Simulation summary

Pb₄SSeTe₂ (Pmm2) by r²SCAN → volume of the unit cell (8 atoms) 252.0 Å³
Ta₂HfSi₂C₅ (P3m1) by r2SCAN+SOC → unit cell volume (Z = 1) 129.2 Å³
Au₂CdGeSe₄ (I4̄2m) by PBE → unit cell volume 432.6 Å³, number of formula units Z 2
BaSrRhGe (R3m) by r²SCAN → unit-cell volume (hexagonal axes, 12 atoms) 422.4 Å³
Cu3Se2 (R32) by WC → unit-cell volume (hexagonal axes) 249.8 Å³, number of formula units Z 3
InGa2BN4 (Pm) by PET-OMAD-S (machine-learned potential) → unit cell volume (8 atoms) 85.43 Å³
Rb₂ZrClI₃Br₂ (Cm) by r²SCAN → volume of the unit cell (18 atoms) 705.3 Å³, volume per atom 39.18 Å³
VNb₃C₂N₂ (P4/mmm) by HSE06 → volume of the unit cell (8 atoms) 82.32 Å³
Ti₂Nb₃N₅ (P6̄m2) by LDA → unit cell volume (10 atoms) 100.4 Å³
Y₄AuHg (P4/mmm) by r²SCAN → conventional cell volume 166.7 Å³, number of formula units Z 1
Sr3LaZrNb3O12 (C2/c) by r²SCAN → cell volume V 1071 Å³, number of atoms in the cell 80, volume per atom 13.39 Å³
Fe₃Cu₂Au₃ (P4/mmm) by r²SCAN → unit-cell volume (Z = 1) 111.9 Å³, volume per atom 13.99 Å³
CsScTe₂ (Cmcm) by PET-OMat-S (machine-learned potential) → unit cell volume 585.4 Å³, number of formula units Z 4
SmHoY₂N₄ (P2/m) by r²SCAN → unit cell volume (Z = 1) 119.5 Å³
VB₄ (Immm) by HSE06 → unit cell volume (10 atoms) 77.08 Å³
Na₂AgAsTe₄ (I4̄) by PBEsol → cell volume 502.3 Å³, number of formula units Z 2
MgYNi2Ga2 (C2/m) by r²SCAN → unit cell volume (12 atoms) 199.3 Å³
PtPdGe2 (Pmn21) by HSE06 → cell volume V 129.1 Å³, number of formula units Z 2
Hf₄C₃Se (Cmmm) by PBEsol → cell volume V 222.1 Å³, number of formula units Z 2
NiPtSn₂ (P3̄m1) by SevenNet-0 (machine-learned potential) → conventional cell volume 77.69 Å³, number of formula units Z 1
HfZr₃ (Pmmm) by PBE → conventional cell volume 92.27 Å³, number of formula units Z 1, volume per atom 23.07 Å³
MgTaCu₄ (F4̄3m) by r²SCAN → volume of the conventional unit cell (24 atoms) 325.7 Å³
LiNa2F4 (Fd-3m) by SevenNet-l3i5 (machine-learned potential) → unit cell volume (Z = 8) 754.5 Å³
MgTi3Ir4 (R-3m) by r²SCAN → unit cell volume (hexagonal axes, Z = 3) 356.9 Å³